DFT results

compound & symmetry & theory & volume [Å³/atom] \\
\hline
MgIrZnSi & P-6m2 & r2SCAN & 15.5 \\
DyRu2B & Pnma & r2SCAN & 14.8 \\
Hf2Ni4Cu3 & C2/m & r2SCAN & 12.9 \\
Co3IrSb12 & R-3 & r2SCAN & 23.8 \\